Simulation summary

formula  symmetry  theory  result
Ga₃Mg₂Ba  Cmcm  r2SCAN  magnitude of e²qQ/h at the Mg site 3.47 MHz; highest Mg NQR frequency 0.968 MHz
V2NiIr9  P4/mmm  r2SCAN  magnitude of e²qQ/h at the Ni site 7.61 MHz; highest Ni NQR frequency 3.81 MHz
AlCo₂NaF₈  P2/m  r2SCAN+U  magnitude of e²qQ/h at the Co site 84.9 MHz; highest Co NQR frequency 16.6 MHz; principal component of the electric field gradient at the aluminum site 1.45 ×10²¹ V/m²; Al-site field-gradient asymmetry parameter 0.01; magnitude of e²qQ/h at the Al site 5.15 MHz; highest Al NQR frequency 1.55 MHz
Pt₂ZrHf  Amm2  r2SCAN  magnitude of e²qQ/h at the Zr site 5.05 MHz; highest Zr NQR frequency 1.35 MHz
KBaGaTe3  Cmcm  r2SCAN+rVV10  magnitude of e²qQ/h at the Ba site 32.2 MHz; highest Ba NQR frequency 17.3 MHz; principal component of the electric field gradient at the gallium site -8.09 ×10²¹ V/m²; Ga-site field-gradient asymmetry parameter 0.41; magnitude of e²qQ/h at the Ga site 33.5 MHz; highest Ga NQR frequency 17.2 MHz
Ba2InAlTe5  Cmc21  r2SCAN+rVV10  magnitude of e²qQ/h at the Al site 2.54 MHz; highest Al NQR frequency 0.674 MHz
C₁₂H₈INO₂  Fdd2  r2SCAN+rVV10  magnitude of e²qQ/h at the N site 1.21 MHz; highest N NQR frequency 0.964 MHz; principal component of the electric field gradient at the iodine site 110 ×10²¹ V/m²; I-site field-gradient asymmetry parameter 0.09; magnitude of e²qQ/h at the I site 1836 MHz; highest I NQR frequency 550 MHz
Sc9In2Ga  P4/mmm  r2SCAN  magnitude of e²qQ/h at the Ga site 2.45 MHz; highest Ga NQR frequency 1.22 MHz
Zn₂Ca  Imma  r2SCAN  magnitude of e²qQ/h at the Zn site 7.01 MHz; highest Zn NQR frequency 1.88 MHz
Cr₄NiZnO₈  Cm  r2SCAN+U  magnitude of e²qQ/h at the Ni site 25.9 MHz; highest Ni NQR frequency 13.0 MHz
ScCoAl4  Cmcm  r2SCAN  magnitude of e²qQ/h at the Co site 29.6 MHz; highest Co NQR frequency 6.35 MHz
Cu₃GeSe₃S  Cm  r2SCAN  magnitude of e²qQ/h at the S site 20.1 MHz; highest S NQR frequency 10.0 MHz